Calculated properties

| compound | symmetry | system | functional | binding energy E_b of one inserted He atom [eV] | excess volume of the cell with one added He atom over the pristine cell [Å³] | M_tot(host cell + one He atom) − M_tot(host cell) [Bohr magnetons] |
|---|---|---|---|---|---|---|
| Sc6Nb3C8 | P-31m | interstitial He | DFT-LDA | -0.45 | 1.6 | 0.00 |
| Ge₂Lu₆PtSi₇ | Pm, No. 6 | interstitial helium (Heᵢ) | DFT (r2SCAN) | -1.33 | 7.5 | 0.00 |